Computed values

At the r²SCAN+SOC level, holes in monoclinic Ga2S3 (Cc) shows a thermoelectric power (TEP) at 300 K with doping of 1e+18 per cubic centimetre of 620 μV/K, a thermoelectric power (TEP) at 300 K with doping of 1e+19 per cubic centimetre of 423 μV/K, a thermoelectric power (TEP) at 300 K with doping of 1e+20 per cubic centimetre of 237 μV/K and a thermoelectric power (TEP) at 300 K with doping of 1e+21 per cubic centimetre of 84 μV/K.

According to HSE06+SOC, holes in CuSCN (P63mc) has a thermoelectric power (TEP) at 300 K with doping of 1e+18 per cubic centimetre of 533 μV/K, a thermoelectric power (TEP) at 300 K with doping of 1e+19 per cubic centimetre of 337 μV/K, a thermoelectric power (TEP) at 300 K with doping of 1e+20 per cubic centimetre of 159 μV/K and a thermoelectric power (TEP) at 300 K with doping of 1e+21 per cubic centimetre of 48 μV/K.

At the HSE06+SOC level, conduction electrons in B6P (R-3m, #166) shows a thermoelectric power (TEP) at 300 K with doping of 1e+18 per cubic centimetre of -484 μV/K, a thermoelectric power (TEP) at 300 K with doping of 1e+19 per cubic centimetre of -289 μV/K, a thermoelectric power (TEP) at 300 K with doping of 1e+20 per cubic centimetre of -117 μV/K and a thermoelectric power (TEP) at 300 K with doping of 1e+21 per cubic centimetre of -31 μV/K.

According to HSE06+SOC, hole carriers in La2Ti2O7 (Cmc2_1, #36) has a thermoelectric power (TEP) at 300 K with doping of 1e+18 per cubic centimetre of 702 μV/K, a thermoelectric power (TEP) at 300 K with doping of 1e+19 per cubic centimetre of 504 μV/K, a thermoelectric power (TEP) at 300 K with doping of 1e+20 per cubic centimetre of 305 μV/K and a thermoelectric power (TEP) at 300 K with doping of 1e+21 per cubic centimetre of 109 μV/K.

According to r²SCAN+SOC, holes in BaSrAg2S2F2 (P4mm) has a thermoelectric power (TEP) at 300 K with doping of 1e+18 per cubic centimetre of 639 μV/K, a thermoelectric power (TEP) at 300 K with doping of 1e+19 per cubic centimetre of 441 μV/K, a thermoelectric power (TEP) at 300 K with doping of 1e+20 per cubic centimetre of 244 μV/K and a thermoelectric power (TEP) at 300 K with doping of 1e+21 per cubic centimetre of 66 μV/K.

According to HSE06+SOC, conduction electrons in Ca3(BO3)As (P6_3/mmc, #194) has a thermoelectric power (TEP) at 300 K with doping of 1e+18 per cubic centimetre of -338 μV/K, a thermoelectric power (TEP) at 300 K with doping of 1e+19 per cubic centimetre of -155 μV/K, a thermoelectric power (TEP) at 300 K with doping of 1e+20 per cubic centimetre of -66 μV/K and a thermoelectric power (TEP) at 300 K with doping of 1e+21 per cubic centimetre of -53 μV/K.

According to r²SCAN+SOC, hole carriers in Rb2CuVS4 (Fddd, #70) (remark: The undoped crystal's own electrons and holes change the coefficient by 10 μV/K or more up to 10¹⁸ per cm³ at 900 K, and the second set's often at heavier doping and lower temperature too. Those values hang on the gap, and on giving electrons and holes the same relaxation time. r2SCAN usually makes a gap too narrow) has a thermoelectric power (TEP) at 300 K with doping of 1e+18 per cubic centimetre of 704 μV/K, a thermoelectric power (TEP) at 300 K with doping of 1e+19 per cubic centimetre of 506 μV/K, a thermoelectric power (TEP) at 300 K with doping of 1e+20 per cubic centimetre of 309 μV/K and a thermoelectric power (TEP) at 300 K with doping of 1e+21 per cubic centimetre of 119 μV/K.

At the HSE06+SOC level, hole carriers in Cs2PtCl4 (P4/mmm, #123) (remark: The holes are so heavy that they may hop rather than move in bands, which the calculation assumes) shows a thermoelectric power (TEP) at 300 K with doping of 1e+18 per cubic centimetre of 656 μV/K, a thermoelectric power (TEP) at 300 K with doping of 1e+19 per cubic centimetre of 458 μV/K, a thermoelectric power (TEP) at 300 K with doping of 1e+20 per cubic centimetre of 264 μV/K and a thermoelectric power (TEP) at 300 K with doping of 1e+21 per cubic centimetre of 98 μV/K.

At the r²SCAN+SOC level, conduction electrons in Ga3O3(PO4) (R3m, #160) shows a thermoelectric power (TEP) at 300 K with doping of 1e+18 per cubic centimetre of -361 μV/K, a thermoelectric power (TEP) at 300 K with doping of 1e+19 per cubic centimetre of -175 μV/K and a thermoelectric power (TEP) at 300 K with doping of 1e+20 per cubic centimetre of -50 μV/K.

According to r²SCAN+SOC, conduction electrons in Ga2GeO5 (Pnnm, #58) has a thermoelectric power (TEP) at 300 K with doping of 1e+18 per cubic centimetre of -346 μV/K, a thermoelectric power (TEP) at 300 K with doping of 1e+19 per cubic centimetre of -162 μV/K and a thermoelectric power (TEP) at 300 K with doping of 1e+20 per cubic centimetre of -45 μV/K.

At the HSE06+SOC level, holes in luzonite Ga3AlAs4 (P-43m) shows a thermoelectric power (TEP) at 300 K with doping of 1e+18 per cubic centimetre of 449 μV/K, a thermoelectric power (TEP) at 300 K with doping of 1e+19 per cubic centimetre of 257 μV/K, a thermoelectric power (TEP) at 300 K with doping of 1e+20 per cubic centimetre of 105 μV/K and a thermoelectric power (TEP) at 300 K with doping of 1e+21 per cubic centimetre of 39 μV/K.

According to r²SCAN+SOC, hole carriers in Ba3Bi2O6 (I4/mmm, #139) (remark: The undoped crystal's own electrons and holes change the coefficient by 10 μV/K or more up to 10¹⁸ per cm³ at 600 K and up to 10¹⁹ at 900 K, and the second set's often at heavier doping and lower temperature too. Those values hang on the gap, and on giving electrons and holes the same relaxation time. r2SCAN usually makes a gap too narrow. HSE06 gives these bands a gap of 1.00 eV) has a thermoelectric power (TEP) at 300 K with doping of 1e+18 per cubic centimetre of 441 μV/K, a thermoelectric power (TEP) at 300 K with doping of 1e+19 per cubic centimetre of 243 μV/K and a thermoelectric power (TEP) at 300 K with doping of 1e+20 per cubic centimetre of 63 μV/K.